Calculated properties

Y2O (Fddd) / MACE-MPA-0 (machine-learned potential) / volume per atom 20.1 Å³ per atom